Computed values

Compound & Symmetry & Functional & Remark & Result \\
\hline
K$_{4}$CuO$_{4}$ & P$\bar{4}$2$_{1}$c, tetragonal & DFT (r2SCAN) & - & unit cell volume (18 atoms) 323.3 Å³; volume per atom 17.96 Å³ \\
LaGaAl & P6$_{3}$/mmc, hexagonal & rVV10 & - & unit cell volume (Z = 2) 149.9 Å³ \\
α-Sc & - & DFT (LDA) & - & conventional cell volume (2 atoms) 45.70 Å³ \\
LiCa$_{2}$AgCl$_{6}$ & R3, rhombohedral & DFT (r2SCAN) & - & unit cell volume (hexagonal axes) 735.4 Å³; number of formula units Z 3 \\
CsCl-type TiAu & - & SevenNet-0 (machine-learned potential) & - & conventional cell volume (Z = 1) 35.16 Å³ \\
PdAgZn$_{2}$ & Fm$\bar{3}$m, cubic & DFT (r2SCAN) & - & conventional cell volume 234.5 Å³; number of formula units Z 4; volume per atom 14.65 Å³ \\
Ti$_{2}$RuCu & P2$_{1}$/m, monoclinic & DFT (r2SCAN) & - & conventional cell volume (Z = 2) 117.7 Å³ \\
TaFePtPd & I$\bar{4}$m2, tetragonal & hybrid DFT (HSE06) & - & cell volume 119.6 Å³; number of formula units Z 2 \\
Cd$_{3}$In$_{2}$GaP$_{3}$Se$_{3}$ & Cm, monoclinic & DFT (r2SCAN) & - & volume of the conventional unit cell (24 atoms) 625.2 Å³; volume per atom 26.05 Å³ \\
NaLiGeTeO$_{6}$ & R3, rhombohedral & DFT (r2SCAN) & - & cell volume (hexagonal axes, Z = 3) 341.3 Å³; volume per atom 11.38 Å³ \\
B$_{2}$Co$_{2}$MnNi & Fmm2, #42 & SevenNet-0 (machine-learned potential) & - & cell volume 212.3 Å³; number of atoms in the cell 24; volume per atom 8.846 Å³ \\
strontiofluorite (SrF$_{2}$) & - & PBE+D3 & - & unit cell volume 196.8 Å³; number of formula units Z 4 \\
LiAu$_{2}$ & Fd$\bar{3}$m, cubic & DFT (PBEsol) & doubtful & unit cell volume 450.0 Å³; number of formula units Z 8 \\
ZnRh7 & Fm-3m & GFN1-xTB (tight binding) & - & unit cell volume (Z = 4) 449.9 Å³ \\
ScZr8Nb7C16 & P-1 & DFT (PBEsol) & - & volume of the unit cell 379.2 Å³; number of formula units Z 1; volume per atom 11.85 Å³ \\
Ge$_{2}$Sn$_{2}$S$_{3}$Se & Pm, monoclinic & DFT (PBEsol) & - & cell volume 178.3 Å³; number of formula units Z 1; volume per atom 22.28 Å³ \\
RhIr$_{3}$Ge$_{2}$Si$_{2}$ & Pm, monoclinic & DFT (r2SCAN) & - & unit cell volume 118.1 Å³; number of atoms in the cell 8; volume per atom 14.76 Å³ \\
rock-salt InP & - & DFT (r2SCAN) & - & conventional cell volume 165.9 Å³; number of formula units Z 4 \\
Al$_{2}$Ga$_{2}$P$_{2}$NSb & Pmm2, orthorhombic & DFT (r2SCAN) & - & unit cell volume (8 atoms) 153.0 Å³ \\
FrKLuAgCl$_{6}$ & F$\bar{4}$3m, cubic & TM & - & volume of the unit cell 1158 Å³; number of formula units Z 4; volume per atom 28.95 Å³ \\
Fr$_{4}$BiAsP$_{4}$ & Fmm2, orthorhombic & PET-MAD-S 1.6 (machine-learned potential) & - & volume of the unit cell 1639 Å³; number of atoms in the cell 40; volume per atom 40.98 Å³ \\
InGeSe & P$\bar{3}$m1, trigonal & HSE06+D3 & - & unit-cell volume 157.6 Å³; number of atoms in the cell 6 \\
ZnSe & P4$_{2}$/mnm, tetragonal & vdW-DF3-opt2 & - & unit cell volume (8 atoms) 191.9 Å³ \\
KSbF$_{6}$ & R$\bar{3}$, rhombohedral & SevenNet-0 (machine-learned potential) & - & conventional cell volume (hexagonal axes, Z = 3) 394.3 Å³; volume per atom 16.43 Å³ \\
AsSbSeTe$_{2}$ & R3m, rhombohedral & vdW-DF-C09 & - & unit-cell volume (hexagonal axes) 427.1 Å³; number of formula units Z 3 \\
Zr$_{4}$InAlC$_{2}$ & P$\bar{6}$m2, hexagonal & SevenNet-0 (machine-learned potential) & - & unit cell volume (8 atoms) 144.9 Å³; volume per atom 18.11 Å³ \\
Ru$_{2}$PtNiAl$_{4}$ & P4/mmm, tetragonal & DFT (PBEsol) & - & conventional cell volume 104.9 Å³; number of formula units Z 1; volume per atom 13.11 Å³ \\
USb$_{2}$O$_{6}$ & C2/m, monoclinic & r2SCAN+rVV10 & - & unit cell volume (Z = 2) 264.1 Å³; volume per atom 14.67 Å³ \\
UBi & Fm-3m & DFT (LDA) & - & conventional cell volume 237.1 Å³; number of formula units Z 4 \\
IrNi7 & Fm-3m & OFR2 & - & unit-cell volume 351.4 Å³; number of formula units Z 4; volume per atom 10.98 Å³ \\
Ti2WMn3 & P4/mmm & BEEF-vdW & - & volume of the unit cell (6 atoms) 79.91 Å³ \\
AgPb$_{2}$Zn$_{2}$GaW$_{2}$O$_{12}$ & Ibca, orthorhombic & r2SCAN+U & - & conventional cell volume (Z = 8) 2106 Å³ \\